Calculated properties

## Co2AlFe [P4/mmm]
PBE results
cell volume V (Z = 1): 46.22 Å³

## CuSc2InN [P4/mmm]
PBEsol results
cell volume V (Z = 1): 78.13 Å³
volume per atom: 15.63 Å³

## KPS$_{2}$ [Pnma, no. 62]
HSE06+D3 results
cell volume V: 381.8 Å³
number of formula units Z: 4

## Ca$_{3}$AlV$_{12}$O$_{32}$ [P1, no. 1]
HSE06 results
cell volume V: 641.8 Å³
number of atoms in the cell: 48

## K$_{2}$LiVSe$_{4}$ [Fddd, no. 70]
r2SCAN+rVV10 results
cell volume V: 1785 Å³
number of atoms in the cell: 64
volume per atom: 27.89 Å³

## Ta$_{5}$WSn$_{2}$ [P$\bar{4}$m2, no. 115]
r2SCAN results
cell volume V: 145.8 Å³
number of formula units Z: 1

## K2PdAs2 [Cmcm]
r2SCAN results
cell volume V: 563.8 Å³
number of atoms in the cell: 20

## Mg$_{2}$HgZn$_{3}$Te$_{6}$ [P3m1, no. 156]
PBEsol results
cell volume V: 368.7 Å³
number of atoms in the cell: 12

## Cs$_{3}$Rb$_{2}$CuBiSb [R3m, no. 160]
PET-OMat-S (machine-learned potential) results
cell volume V (hexagonal axes): 1076 Å³
number of formula units Z: 3

## PdAgZnGa [F$\bar{4}$3m, no. 216]
PET-OMat-S (machine-learned potential) results
cell volume V (Z = 4): 249.5 Å³
volume per atom: 15.59 Å³

## Ba$_{3}$SiO [R$\bar{3}$, no. 148]
r2SCAN+rVV10 results
cell volume V (hexagonal axes): 991.2 Å³
number of atoms in the cell: 30

## IrIn$_{31}$Sb$_{32}$ [P$\bar{4}$3m, no. 215]
r2SCAN+rVV10 results
cell volume V (Z = 1): 2201 Å³

## SeOCl$_{2}$ [P2$_{1}$/c, no. 14]
r2SCAN+rVV10 results
cell volume V (16 atoms): 371.7 Å³

## ZnCuTeF [P4/nmm, no. 129]
SCAN+rVV10 results
cell volume V: 127.4 Å³
number of formula units Z: 2

## MgCdZn$_{2}$O$_{4}$ [Pc, no. 7]
HSE06 results
cell volume V: 205.9 Å³
number of formula units Z: 2

## Au$_{2}$Sb [P6$_{3}$/mmc, no. 194]
PET-OMat-S (machine-learned potential) results
cell volume V (Z = 2): 134.5 Å³

## LaMgCo [Cmcm, no. 63]
r2SCAN results
cell volume V (Z = 4): 292.7 Å³

## PdAgAu [Cmmm, no. 65]
r2SCAN results
cell volume V (Z = 4): 198.0 Å³

## Ag2IrWO6 [P-1]
r2SCAN results
cell volume V (80 atoms): 1141 Å³

## ScBiAl$_{2}$O$_{6}$ [I$\bar{4}$2m, no. 121]
LDA results
cell volume V (20 atoms): 195.5 Å³

## Sc4Ga3Sn [Imm2]
r2SCAN results
cell volume V (16 atoms): 334.2 Å³

## Zn$_{3}$PBi [Pmm2, no. 25]
PBE results
cell volume V (5 atoms): 113.9 Å³
volume per atom: 22.77 Å³

## ZnWO4 [P21/c]
HSE06 results
cell volume V: 133.9 Å³
number of atoms in the cell: 12

## Li4UO5 [I4/m]
r2SCAN results
cell volume V: 198.8 Å³
number of formula units Z: 2
volume per atom: 9.940 Å³